DFT results

[rVV10] TiReS3Se (#160): unit cell volume (hexagonal axes) = 346.3 Å³, number of formula units Z = 3
[r2SCAN meta-GGA] Cd3Hg2Zn2Te7 (#160): unit cell volume (hexagonal axes, 42 atoms) = 1402 Å³
[HSE06+D3] C40 VSi2 (#181): unit cell volume = 106.2 Å³, number of formula units Z = 3
[r2SCAN meta-GGA] TaPd3 (#221): unit cell volume = 61.20 Å³, number of formula units Z = 1